r²SCAN+rVV10 run on Tl2W3Te7I6 (P31m) finished: unit-cell volume = 704.0 Å³, number of formula units Z = 1, volume per atom = 39.11 Å³
PBEsol run on cubic Laves phase LaMg2 finished: unit-cell volume = 654.5 Å³, number of atoms in the cell = 24
r²SCAN+rVV10 run on MnW4(NO)(N3)23 (P1) finished: unit-cell volume (Z = 1) = 1073 Å³
PET-MAD-S 1.6 (machine-learned potential) run on K2Na2MgZn3P4 (Fmm2) finished: unit-cell volume = 1034 Å³, number of formula units Z = 4
SG4 run on La5YSc2O12 (#1) finished: unit-cell volume = 314.9 Å³, number of atoms in the cell = 20, volume per atom = 15.74 Å³
PBE run on PbCdS2 (#31) finished: unit-cell volume = 217.6 Å³, number of atoms in the cell = 8, volume per atom = 27.20 Å³
PBEsol run on InZr3N2 (P63/mmc) finished: unit-cell volume = 182.9 Å³, number of formula units Z = 2
PET-OMat-S (machine-learned potential) run on Nd2Zn3Tl3 (#47) finished: unit-cell volume (Z = 1) = 196.6 Å³
r2SCAN run on FeNi4 (#71) finished: unit-cell volume = 107.8 Å³, number of atoms in the cell = 10
r²SCAN+rVV10 run on Cu2HgI2Cl2 (#3) finished: unit-cell volume = 193.0 Å³, number of atoms in the cell = 7
r2SCAN run on sodium holmium fluoride (#5) finished: unit-cell volume (Z = 6) = 467.3 Å³
HSE06 run on Sc4PN3 (Pm-3m) finished: unit-cell volume = 106.1 Å³, number of atoms in the cell = 8
r2SCAN run on ScInN2 (#123) finished: unit-cell volume = 48.19 Å³, number of formula units Z = 1
r2SCAN run on SrPtCu4 (#187) finished: unit-cell volume (Z = 1) = 97.41 Å³, volume per atom = 16.23 Å³
r2SCAN run on Lu3RhPt2Sn3 (#189) finished: unit-cell volume (Z = 1) = 184.0 Å³
r2SCAN run on La2AuSn8 (#123) finished: unit-cell volume = 301.2 Å³, number of atoms in the cell = 11
PBE+U run on LiCoTaO4 (#95) finished: unit-cell volume = 320.6 Å³, number of formula units Z = 4
LDA run on MgLiCuSiSTe3 (#1) finished: unit-cell volume = 199.8 Å³, number of formula units Z = 1
PBE+U run on Cu5FeO4 (#41) finished: unit-cell volume = 509.6 Å³, number of formula units Z = 4
BEEF-vdW run on crednerite CuMnO2 finished: unit-cell volume = 97.52 Å³, number of formula units Z = 2
SCAN run on PbSbO3 (#221) finished: unit-cell volume (5 atoms) = 71.65 Å³, volume per atom = 14.33 Å³
r2SCAN run on chalcopyrite CuInSe2 (I-42d) finished: unit-cell volume (Z = 4) = 393.2 Å³
r²SCAN+D3(BJ) run on V2CAs2 (#12) finished: unit-cell volume = 145.5 Å³, number of formula units Z = 2, volume per atom = 14.55 Å³
HSE06 run on Gd3Pd2Rh4In3 (#44) finished: unit-cell volume = 450.6 Å³, number of atoms in the cell = 24